* tetragonal GeO2(110)/InGaAs2(100) [zincblende (110)] interface: r2SCAN+rVV10 work of separation W_sep 1.31 J m-2, minimum interfacial distance 2.16 angstrom, interface dipole Δ 1.77 eV
* P63/mmc Ti2AlC(0001) on Fm-3m PbS(111): r2SCAN+rVV10 (remark: this method failed a lab check: work of separation) work of separation W_sep 3.67 J m-2
* SnWO4(110)/Ca2Sn(101) interface: r2SCAN+rVV10 work of separation W_sep 1.62 J m-2, minimum interfacial distance 2.15 angstrom, interface dipole Δ 1.30 eV
* NiB(010)/Cu2ZnSiS4(010) interface: r2SCAN+rVV10 (remark: this method failed a lab check: work of separation) work of separation W_sep 1.10 J m-2
* HfS3(001)/V2MoO8(010) interface: r2SCAN+rVV10 work of separation W_sep 0.34 J m-2, minimum interfacial distance 3.05 angstrom, interface dipole Δ -0.74 eV
* YGe(010)/Ba5Sb4(100) interface: r2SCAN+rVV10 (remark: this method failed a lab check: work of separation) work of separation W_sep 1.27 J m-2
* Bi(0001) on MgSiN2(010) (β-NaFeO2 structure): r2SCAN+rVV10 (remark: this method failed its lab check) work of separation W_sep 0.44 J m-2, W_adh (upper limit 2 × metal surface energy) 0.44 J m-2, wetting angle 65 deg
* Cmcm Pd3S(110) on Pnma YScO3(100): r2SCAN+rVV10 (remark: this method failed a lab check: work of separation) work of separation W_sep 1.34 J m-2
* TiRe(100)/bcc W(100) interface, coincidence cell 4: r2SCAN+rVV10 work of separation W_sep 10.3 J m-2, minimum interfacial distance 2.68 angstrom, work function of the film minus that of the substrate 0.0407 eV
* Ag2ZnSnS4(001)/tetragonal HfO2(001) interface: r2SCAN+rVV10 work of separation W_sep 0.36 J m-2, minimum interfacial distance 2.49 angstrom, interface dipole Δ 0.22 eV
* Ti8Se3(20-1)/AgGaSe2(101) interface: r2SCAN+rVV10 (remark: this method failed a lab check: work of separation) work of separation W_sep 2.88 J m-2
* Al(110)/AlF3(10-14) interface: r2SCAN+rVV10 (remark: this method failed a lab check: work of separation) work of separation W_sep 0.59 J m-2
* Pt(111)/Y5Si3(0001) interface: r2SCAN+rVV10 work of separation W_sep 4.70 J m-2, minimum interfacial distance 2.20 angstrom, work function of the film minus that of the substrate 3.38 eV
* Ti6Ge5(010)/Nb3Sn(100) interface: r2SCAN+rVV10 work of separation W_sep 3.50 J m-2, minimum interfacial distance 2.28 angstrom, work function of the film minus that of the substrate 0.298 eV
* Al(100)/MnSb(10-10) interface: r2SCAN+rVV10 work of separation W_sep 1.10 J m-2, minimum interfacial distance 2.66 angstrom, work function of the film minus that of the substrate -0.327 eV
* Co2MnAl(111)/SrGa2Te4(010) interface: r2SCAN+rVV10 (remark: this method failed a lab check: work of separation) work of separation W_sep 1.11 J m-2
* BaAg5(0001)/SrTl(111) interface: r2SCAN+rVV10 work of separation W_sep 1.71 J m-2, minimum interfacial distance 3.20 angstrom, work function of the film minus that of the substrate 0.66 eV
* RuAl(110) on MgO(001) (rock salt structure): r2SCAN+rVV10 (remark: this method failed a lab check: a work of adhesion's change between two substrates) work of separation W_sep 0.900 J m-2, W_adh (upper limit 2 × metal surface energy) 0.899 J m-2, wetting angle 132 deg
* rhombohedral MoS2(0001)/SnSe2(0001) interface: r2SCAN+rVV10 work of separation W_sep 0.263 J m-2, minimum interfacial distance 3.47 angstrom, interface dipole Δ 0.0156 eV
* Fm-3m NaCl(100) on P-3m1 Ag2BaS2(0001): r2SCAN+rVV10 work of separation W_sep 0.470 J m-2, minimum interfacial distance 2.73 angstrom, interface dipole Δ -0.545 eV
* Sr3As4(010)/hexagonal MoTe2(0001) interface: r2SCAN+rVV10 work of separation W_sep 0.443 J m-2, minimum interfacial distance 3.31 angstrom, interface dipole Δ -0.822 eV
* P6/mmm ZrB2(0001) on P21/m V2O5(001): r2SCAN+rVV10 (remark: this method failed a lab check: work of separation) work of separation W_sep 4.77 J m-2
* I-42d MgSiAs2(001) on I-42m Cu2CdGeSe4(001): r2SCAN+rVV10 work of separation W_sep 0.79 J m-2, minimum interfacial distance 2.29 angstrom, interface dipole Δ 1.09 eV
* Sr3BiN(110)/Lu2O3(110) interface: r2SCAN+rVV10 work of separation W_sep 0.95 J m-2, minimum interfacial distance 2.39 angstrom, interface dipole Δ 0.08 eV